DFT results

We ran SOGGA on BiLu₂N (P4/nmm) and found that its unit-cell volume is 168.1 Å³ and its number of formula units Z is 2. When wurtzite MgTe (P6₃mc) is calculated with PET-OMAD-S+D3(BJ) (machine-learned potential), the unit-cell volume is 128.2 Å³ and the number of formula units Z is 2.